Mn(C4H4N2)2(SeCN)2 (space group C2/m, no. 12) by r²SCAN+rVV10 -> first-order pressure coefficient of the electronic gap -148 meV/GPa, calculated change in band gap per unit volumetric strain 2.25 eV, calculated slope of the minimum direct gap vs. ln(V/V_0) 2.29 eV, volume dependence of the magnetic moment, ∂ln m/∂ln V -0.03, bulk modulus (K) 15.2 GPa